{"compound": "MgCu6Al8", "space_group": "R-3, rhombohedral", "method": "DFT-r2SCAN", "permittivity at 633 nm (ε1)": 8.7, "permittivity at 633 nm (ε2)": 27}
{"compound": "Sc6CO5", "space_group": "C2/m, monoclinic", "method": "DFT-r2SCAN", "permittivity at 633 nm (ε1)": -6.9, "permittivity at 633 nm (ε2)": 1.8}
{"compound": "PdPtCuIn", "space_group": "I-4m2", "method": "DFT-r2SCAN", "permittivity at 633 nm (ε1)": -5.1, "permittivity at 633 nm (ε2)": 16}
{"compound": "monoclinic V6C5", "space_group": "C2/m, monoclinic", "method": "DFT-r2SCAN", "permittivity at 633 nm (ε1)": -1.0, "permittivity at 633 nm (ε2)": 22}
{"compound": "Zr2Ni2Zn3", "space_group": "C2/m", "method": "DFT-r2SCAN", "permittivity at 633 nm (ε1)": -2.7, "permittivity at 633 nm (ε2)": 18}
{"compound": "SrBi(CO3)2", "space_group": "C2/c", "method": "DFT-r2SCAN", "permittivity at 633 nm (ε1)": 1.8, "permittivity at 633 nm (ε2)": 0.09}
{"compound": "La6Mg5Zn", "space_group": "Cmmm, orthorhombic", "method": "DFT-r2SCAN", "permittivity at 633 nm (ε1)": -8.2, "permittivity at 633 nm (ε2)": 19}
{"compound": "Y2Pt4Ge3Si", "space_group": "P-4m2", "method": "DFT-r2SCAN", "permittivity at 633 nm (ε1)": -1.0, "permittivity at 633 nm (ε2)": 13}
{"compound": "Ba2Pd5Ga4", "space_group": "Fmmm, orthorhombic", "method": "DFT-r2SCAN", "permittivity at 633 nm (ε1)": -7.0, "permittivity at 633 nm (ε2)": 12}
{"compound": "SrHg2Sn2", "space_group": "C2/m, monoclinic", "method": "DFT-r2SCAN", "permittivity at 633 nm (ε1)": -3.8, "permittivity at 633 nm (ε2)": 28}
{"compound": "Li4Sr3Sb4", "space_group": "Immm, orthorhombic", "method": "r2SCAN+rVV10", "permittivity at 633 nm (ε1)": 11, "permittivity at 633 nm (ε2)": 3.2}
{"compound": "Rh4SiP", "space_group": "R-3m, rhombohedral", "method": "DFT-r2SCAN", "permittivity at 633 nm (ε1)": -2.9, "permittivity at 633 nm (ε2)": 9.8}
{"compound": "La5PtZn2", "space_group": "Pbam, orthorhombic", "method": "DFT-r2SCAN", "permittivity at 633 nm (ε1)": -9.7, "permittivity at 633 nm (ε2)": 22}
{"compound": "Zr2CoAl3", "space_group": "R-3m, rhombohedral", "method": "DFT-r2SCAN", "permittivity at 633 nm (ε1)": 0.92, "permittivity at 633 nm (ε2)": 19}
{"compound": "NbRhZn", "space_group": "P63/mmc", "method": "DFT-r2SCAN", "permittivity at 633 nm (ε1)": 2.8, "permittivity at 633 nm (ε2)": 31}
{"compound": "VCrIrAl", "space_group": "F-43m", "method": "DFT-r2SCAN", "permittivity at 633 nm (ε1)": 21, "permittivity at 633 nm (ε2)": 21}
{"compound": "Y6Sn2BiTe3", "space_group": "C2/m, monoclinic", "method": "r2SCAN+rVV10", "permittivity at 633 nm (ε1)": 6.7, "permittivity at 633 nm (ε2)": 11}
{"compound": "Mo5Cr3", "space_group": "Cmmm, orthorhombic", "method": "DFT-r2SCAN", "permittivity at 633 nm (ε1)": 3.0, "permittivity at 633 nm (ε2)": 34}
{"compound": "RhIr6Pt", "space_group": "P4/mmm, tetragonal", "method": "DFT-r2SCAN", "permittivity at 633 nm (ε1)": -27, "permittivity at 633 nm (ε2)": 35}
{"compound": "Mn2GaGe", "space_group": "I4mm, tetragonal", "method": "DFT-r2SCAN", "permittivity at 633 nm (ε1)": 7.2, "permittivity at 633 nm (ε2)": 26}
{"compound": "Y5Ni2Au2", "space_group": "Cmce", "method": "DFT-r2SCAN", "permittivity at 633 nm (ε1)": -1.8, "permittivity at 633 nm (ε2)": 16}
{"compound": "Hf4Rh2In5", "space_group": "P2/m, monoclinic", "method": "DFT-r2SCAN", "permittivity at 633 nm (ε1)": -1.7, "permittivity at 633 nm (ε2)": 23}
{"compound": "WAlB4", "space_group": "Immm, orthorhombic", "method": "DFT-r2SCAN", "permittivity at 633 nm (ε1)": 0.36, "permittivity at 633 nm (ε2)": 11}
{"compound": "ScAgGa4", "space_group": "Immm", "method": "DFT-r2SCAN", "permittivity at 633 nm (ε1)": -8.0, "permittivity at 633 nm (ε2)": 29}